| formula | space group | system | theory | remark | result |
|---|---|---|---|---|---|
| In2WO6 | P2/c, monoclinic | - | r2SCAN meta-GGA | - | energy above hull 22 meV/atom; cohesive energy 5.35 eV/atom; density 7.76 g/cm³; formation energy with spin-orbit coupling -2.028 eV/atom |
| YCuGeSe3 | Cmcm, orthorhombic | - | r2SCAN meta-GGA | - | energy above hull 146 meV/atom; cohesive energy 4.17 eV/atom; density 5.43 g/cm³ |
| Ti2BiAs | R-3m, rhombohedral | - | HSE06 hybrid DFT | - | elastic Debye temperature 318.5 K |
| La2MgTiO6 | P21/c | Zr on La's site | r²SCAN with HSE06 band edges | further charges may be stable | emission width at 300 K (hole capture at charge 0) 0.62 eV |
| Ag2Al2Se3S | C2, monoclinic | - | HSE06 hybrid DFT | - | volume 23.9 Å³ per atom |
| Hf3Pd2ZnAl3 | P-62m, hexagonal | - | r2SCAN meta-GGA | - | permittivity at 633 nm (ε1) -3.8; permittivity at 633 nm (ε2) 28 |
| Nd2CuGa3 (20-21) | P6/mmm, hexagonal | - | r2SCAN meta-GGA | - | work function 3.59 eV |
| Y3AgSiS7 | P63, hexagonal | - | r2SCAN meta-GGA | - | mean phonon frequency (Ag) 115 cm-1; mean phonon frequency (Y) 128 cm-1; mean phonon frequency (Si) 394 cm-1; mean phonon frequency (S) 247 cm-1 |
| SrZnOSe | P212121, orthorhombic | - | HSE06 hybrid DFT | - | calculated least direct gap 3.36 eV; calculated band gap with spin-orbit coupling 3.29 eV |
| Ru6Ag5Zn2Al2Ge3 | P4/mmm, tetragonal | - | DFT (PBEsol) | - | phonon-limited resistivity at 300 K 15.1 μΩ cm |
| Rb2KPdO2 | Pnnm, orthorhombic | - | r²SCAN+rVV10 | - | distance to the next valence band of its spin 0.00 eV |
| CuReF6 | Cc, monoclinic | - | r2SCAN meta-GGA | - | magnetic moment 0.25 μB per atom |
| In2Al4As5Sb | P3m1, trigonal | pressurized to 8 GPa | DFT (PBEsol) | - | volume 23.1 Å³ per atom |
| VAu2 (011) | Immm, orthorhombic | a half layer of V termination above Au | r2SCAN meta-GGA | - | moment within spheres of topmost atoms (V) 2.41 μB |
| NbCoGe | F-43m, cubic | evaluated at temperature T = 300 K | r2SCAN meta-GGA | - | lattice thermal conductivity 37 W/(m K); isotopically pure lattice thermal conductivity 42 W/(m K); lattice thermal conductivity in 100 nm grains 22 W/(m K); lattice thermal diffusivity 15 mm²/s; isochoric heat capacity 2.47 MJ/(m³ K); heat capacity weighted anharmonic linewidth percent of frequency 0.34 |
| Y2Cu3Zn2 | C2/m, monoclinic | - | r2SCAN meta-GGA | - | elastic constant (C44) 36.4 GPa; elastic constant (C55) 22.8 GPa; elastic constant (C66) 29.1 GPa; elastic constant (C15) -8.2 GPa; elastic constant (C25) -9.2 GPa; elastic constant (C35) 4.9 GPa |
| ZrCl2 (0001) on Ge (100), fit 2 | - | - | r²SCAN+rVV10 with HSE06 band edges | - | valence offset (film less substrate) -0.222 eV; conduction offset (film less substrate) 0.475 eV |
| MgZrCuAg | F-43m, cubic | - | TPSS | doubtful: it includes the strain energy of another functional's geometry | formation energy -0.11 eV per atom |
| UTiNb2O10 | Fddd, orthorhombic | electrons in the conduction band | r²SCAN + SOC | The electrons are so heavy that they may hop rather than move in bands, which the calculation assumes | highest power factor over relaxation time (300 K) 1.8 ×10¹⁰ W/(m K² s); highest power factor over relaxation time (600 K) 1.1 ×10¹⁰ W/(m K² s); highest power factor over relaxation time (900 K) 0.74 ×10¹⁰ W/(m K² s) |
| Sr2Pd3Cu | R-3m, rhombohedral | - | r2SCAN meta-GGA | - | interband ε2 (0.5 eV) 18; interband ε2 (0.75 eV) 25; interband ε2 (1 eV) 30; interband ε2 (1.25 eV) 27; interband ε2 (1.5 eV) 18; interband ε2 (2 eV) 21 |
| Mg4CdSb10 | I41, tetragonal | temperature: 600, bands: hse06, carriers: holes, doping: 19 | perturbation theory (r²SCAN) | - | electronic permittivity, as AMSET was given it 14.3 |
| NaScTi2O6 | R3, rhombohedral | using the NaScPb2O6 cell parameters | HSE06 hybrid DFT | doubtful | electron effective mass 2.47 electron masses |
| Sc4PdAu3 | Pmmm | - | r2SCAN meta-GGA | - | resistivity times mean free path along worst axis 11.7 ×10⁻¹⁶ Ω m² |
| Sc2Pt on GaAs (001) | - | - | r2SCAN meta-GGA | - | interface energy -0.27 J/m² |